BaF4 in P21/m, No. 11, (101) facet, terminated by 0.5 F (out of 2 F), with 1.5 F (out of 2 F) and Ba beneath, from the bulk band edges
functional: HSE06
surface ionization potential (IP): 8.89 eV

KTiPSe5 in C2/m, (110) surface, 13.5 Å film
functional: PBEsol
surface ionization potential (IP): 5.55 eV

ZnHfN2 in I41/amd, (100) surface, ending in ZnHfN2 over ZnHfN2, from the bulk band edges
functional: HSE06
surface ionization potential (IP): 4.54 eV

chalcopyrite CuGaS2 in I-42d, (110) surface
functional: r2SCAN+rVV10
surface ionization potential (IP): 5.52 eV

Mn8Ca5Sr3O24 in Pmc21, No. 26, (010) facet
functional: r2SCAN
surface ionization potential (IP): 6.08 eV

Ga2Te5 in I4/m, No. 87, (110) facet, terminated by a half-occupied layer of Te, with Te and Te beneath, from the bulk band edges
functional: HSE06
surface ionization potential (IP): 5.39 eV

CdHgTe2 in Pmn21, No. 31, (010) facet, terminated by a half-occupied layer of HgTe, with CdTe beneath, from the bulk band edges
functional: r2SCAN+rVV10
surface ionization potential (IP): 5.53 eV

SbSeCl in C2/m, sheet, 2 layers
functional: LDA
surface ionization potential (IP): 6.11 eV